Simulation summary

| formula | space group | case | theory | result |
|---|---|---|---|---|
| TaBiCa₂O₆ | R3̄, #148 | - | HSE06 | calculated VBM–CBM gap 3.43 eV |
| Cd7Se5Te2 | R3m | - | PET-OMAD-S (machine-learned potential) | lowest zone-center optical phonon frequency (negative if imaginary) 16.21 cm⁻¹ |
| BaB₃F₁₂ | P6₃/m, #176 | - | HSE06 | magnitude of the largest F magnetic moment within atomic spheres 0.15 Bohr magnetons |
| K₃BN₂ | P6₃/mmc, #194 | NSP calculation | r2SCAN | volumetric mass density 2.06 g/cm^3; cohesive energy E_c 3.62 eV atom⁻¹ |
| YNaTe₂ | R3̄m, #166 | - | r²SCAN+rVV10 | VB1–VB2 splitting 0.00 eV |
| NaPt2S3 | P63mc | - | r2SCAN | calculated VBM–CBM gap 1.46 eV |
| Al₃PdCa | Pnma, #62 | - | r2SCAN | reflectivity (450 nm) 55 %; reflectivity (550 nm) 55 %; reflectivity (633 nm) 56 %; reflectivity (650 nm) 56 % |
| La2NiIrO6 | P21/c | - | r²SCAN+U | shear modulus G 55.3 GPa; Young's modulus E 150 GPa; Poisson coefficient 0.35; volumetric mass density 8.34 g/cm^3; bulk modulus −V(∂P/∂V) 170 GPa; universal elastic anisotropy index 0.95 |
| Sn₄Mn₄La₃ | Immm, #71 | - | r2SCAN | mean La Bader volume 24.1 Å³; mean Mn Bader volume 17.9 Å³; mean Sn Bader volume 32.3 Å³ |
| TeS₂ | C2, #5 | - | r²SCAN+rVV10 shifted to the HSE06 gap | long-wavelength refractive index 2.97; high-frequency dielectric constant ε_∞ 8.80; n(589 nm) 3.52; long-wavelength birefringence 0.753; Δn at 589 nm 0.992; direct absorption onset at α = 1 μm⁻¹ 2.23 eV |
| HgLiNa₂Br₅ | Cmc2₁, #36 | - | r²SCAN+rVV10 | energy above the hull (EAH) 46 meV/atom; cohesive energy E_c 2.66 eV atom⁻¹; volumetric mass density 4.53 g/cm^3; formation energy E_f calculated with spin–orbit coupling (SOC) -1.316 eV atom⁻¹ |
| MoZr₃C₂N₂ | Cm, #8 | - | HSE06 | DOS near E_F (about ±0.2 eV) 0.301 states/eV per atom |